{"formula": "ReSSe", "sg": "F4̄3m, no. 216", "xc": "DFT (PBEsol)", "effective mass of electrons [mₑ]": 0.43}
{"formula": "RhTi₂Se₆", "sg": "C2/m, no. 12", "xc": "r²SCAN+rVV10", "single-crystal elastic constant C46 [GPa]": 10.2}
{"formula": "CaAg₃In₂", "sg": "C2/m, no. 12", "xc": "r2SCAN meta-GGA", "Re εr at 633 nm wavelength": -11, "imaginary permittivity ε″ at 633 nm": 18}
{"formula": "Rb₂LiIrBr₆", "sg": "P3̄m1, no. 164", "xc": "rev-vdW-DF2", "mh* (harmonic average over directions) [mₑ]": 2.029}
{"formula": "Zr6InSn", "sg": "P-6m2", "case": "(10-11) surface, ending in ZrSn over ZrIn and, on the other side, ending in 2 Zr over 2 Zr and ZrIn", "xc": "r2SCAN meta-GGA", "average surface formation energy [J m⁻²]": 1.79, "average isotropic surface stress (positive = tensile) [N/m]": 1.7}
{"formula": "ordered Hf₀.₅Zr₀.₅N(101̄1) surface", "sg": "P6₃/mmc, no. 194", "case": "terminated by a half-occupied layer of Hf over Zr", "xc": "r2SCAN meta-GGA", "surface energy σ [J m⁻²]": 2.35}
{"formula": "YPd₂In₃", "sg": "P6/mmm, no. 191", "xc": "DFT (PBEsol)", "single-crystal elastic constant C33 [GPa]": 198.4, "single-crystal elastic constant C44 [GPa]": 54.19, "Poisson's ratio νH in the Hill approximation": 0.306, "vL (polycrystal) [km s⁻¹]": 4.343, "polycrystalline shear wave velocity [km s⁻¹]": 2.295, "Debye temperature ΘD from the average sound velocity [K]": 278.0}
{"formula": "SrCa2Au3", "sg": "P4/mmm", "xc": "r2SCAN meta-GGA", "formation enthalpy [eV per atom]": -0.79}
{"formula": "magnesium boron nitride", "sg": "P4/mmm, no. 123", "case": "started as Pmmm", "xc": "HSE06 hybrid DFT", "computed Eg^dir [eV]": 1.431}
{"formula": "TiCu₄ZnAl₂", "sg": "P4/mmm, no. 123", "xc": "HSE06 hybrid DFT", "remark": "without LO-TO splitting", "maximum zone-center phonon frequency (no LO-TO splitting) [cm-1]": 324}
{"formula": "CuGeF₆", "sg": "P1̄, no. 2", "case": "-1.5% biaxial strain in the (001) plane", "xc": "MS-B86bl", "largest local spin magnetic moment μ_spin [Bohr magnetons]": 0.807}
{"formula": "IrPtNiGa", "sg": "P4/nmm, no. 129", "xc": "MACE-MPA-0 (machine-learned potential)", "formation enthalpy [eV per atom]": -0.29}